| Formula | Symmetry | Functional | Remark | Result |
|---|---|---|---|---|
| AgInSe<sub>2</sub> (silver indium diselenide) | R-3m | r²SCAN+rVV10 | - | cell volume V (hexagonal axes) 265.9 Å³; number of atoms in the cell 12; volume per atom 22.16 Å³ |
| In<sub>4</sub>GaScN<sub>6</sub> (indium gallium scandium nitride) | Pmm2 | r2SCAN meta-GGA | - | unit cell volume 176.3 Å³; number of atoms in the cell 12; volume per atom 14.69 Å³ |
| TaTi<sub>2</sub>S<sub>5</sub>Se | P3m1 | HSE06+D3(BJ) | - | volume of the unit cell 166.0 Å³; number of formula units Z 1 |
| LiGa(CO<sub>3</sub>)<sub>2</sub> | R-3 | r2SCAN meta-GGA | - | conventional cell volume (hexagonal axes, Z = 3) 268.8 Å³; volume per atom 8.960 Å³ |
| Pt (platinum) | - | DFT-LDA | - | unit cell volume 58.85 Å³; number of atoms in the cell 4 |
| KInSe<sub>2</sub> (potassium indium selenide) | R-3m | r2SCAN meta-GGA | - | unit cell volume (hexagonal axes, Z = 3) 328.3 Å³ |
| SrPdGa<sub>2</sub>Ge (strontium palladium gallium germanide) | Cmcm | r2SCAN meta-GGA | - | conventional cell volume (Z = 4) 403.4 Å³ |
| Cs4IrSO3 | Cm | SevenNet-0 (machine-learned potential) | - | unit-cell volume (18 atoms) 540.3 Å³ |
| NaLiSn<sub>4</sub>As<sub>4</sub> (sodium lithium tin arsenide) | P2/m | r2SCAN meta-GGA | - | unit-cell volume 250.0 Å³; number of formula units Z 1 |
| La3Al2Ga2 | Immm | BLYP | - | cell volume V (14 atoms) 402.7 Å³; volume per atom 28.77 Å³ |
| LaRu<sub>2</sub>GeSi | I4mm | SevenNet-0 (machine-learned potential) | - | cell volume 185.8 Å³; number of formula units Z 2 |
| Sr-Ag-Zn compound Sr<sub>4</sub>AgZn | P4/mmm | r2SCAN meta-GGA | - | cell volume (6 atoms) 225.7 Å³; volume per atom 37.62 Å³ |
| Ta2Si | P-3m1 | mBEEF | - | unit-cell volume (Z = 1) 50.75 Å³ |
| Pb<sub>3</sub>SnTi<sub>2</sub>O<sub>9</sub> (lead tin titanium oxide) | P4mm | r2SCAN meta-GGA | doubtful: it relaxed to a cell whose proportions differ from the given one's by over 8% | unit-cell volume (15 atoms) 202.7 Å³; volume per atom 13.51 Å³ |
| Ta<sub>3</sub>Nb<sub>3</sub>CN<sub>2</sub> | P3m1 | PET-OMAD-S (machine-learned potential) | - | unit cell volume 120.5 Å³; number of formula units Z 1 |
| Hg6SeTe5 | P2/m | r2SCAN meta-GGA | - | volume of the unit cell 351.7 Å³; number of atoms in the cell 12 |